According to r2SCAN+rVV10, Cl6 O2 Pb1 W2 (Immm) has a magnetic moment of 0.00 μB/formula unit.

At the r2SCAN level, Au3 Mg2 O6 Pa1 (C2/m) shows a magnetic moment of 0.00 μB/formula unit.

According to r2SCAN, La4 Na1 Pd15 (P4/mmm) (remark: the magnetic order is undecided) has a magnetic moment of 0.54 μB/formula unit.

At the PBEsol level, Ca2Sn5Sb (P4/mmm) shows a magnetic moment of 0.00 μB/formula unit.

According to PBEsol, Au1 Ce4 Pt3 (Pmm2) (remark: another spin order may be lower) has a magnetic moment of 2.03 μB/formula unit.

At the r2SCAN+U level, La2 Mn2 O7 Sr1 (I4mm) shows a magnetic moment of 8.00 μB/formula unit.

According to r2SCAN+rVV10, VMn2Ga (Fm-3m) (remark: doubtful) has a magnetic moment of 4.35 μB/formula unit.

At the HSE06@PBE level, O6 Ru1 Sr2 Y1 (R-3) (remark: another spin order may be lower) shows a magnetic moment of 3.0 μB/formula unit.